| Formula | Space group | Method | Remark | Result | expt. |
|---|---|---|---|---|---|
| cubic zinc sulfide (110)/orthorhombic lanthanum gallate (100), fit 2 | - | r2SCAN+rVV10 | - | work of separation 1.30 J m-2; minimum interfacial distance 2.00 Å; interface dipole Δ 1.24 eV | - |
| ordered Hf0.875Ti0.125O2 | P1 | r2SCAN meta-GGA | - | K_0 159 GPa | - |
| La3ScO6 | P21/c | r2SCAN meta-GGA | - | mean atomic volume 15.3 Å³ per atom | - |
| ML platinum diselenide/arsenic(01-12) | - | r2SCAN+rVV10 with HSE06 band edges | this method failed a lab check: a barrier's change between two contacts, against spectra | Schottky barrier height for electrons 0.537 eV; Schottky barrier height for holes 1.204 eV | - |
| Ce3Si6N11 | P4bm | r2SCAN meta-GGA | - | distance to the convex hull 0.0 meV per atom; E_coh 6.13 eV/atom; ρ_calc 4.95 g/cc | - |
| zinc-blende CoO | F-43m | r2SCAN+U+rVV10 | - | maximum on-site magnetic moment 2.43 μ_B; μ_0M 0.00 T; E(lowest non-FM order) − E(FM) -95.2 meV per magnetic atom | CoO (rock salt, Fm-3m): ordered moment 3.8 μB (for Co) |
| KInTe2 | I4/mcm | r2SCAN+rVV10 | - | one-dimensional r.m.s. amplitude of vibration of potassium atoms at 0 K 0.068 Å; one-dimensional r.m.s. amplitude of vibration of indium atoms at 0 K 0.044 Å; one-dimensional r.m.s. amplitude of vibration of tellurium atoms at 0 K 0.044 Å | - |
| Hf2O3Se | P21 | r2SCAN+rVV10 | - | mean atomic volume 14.7 Å³ per atom | - |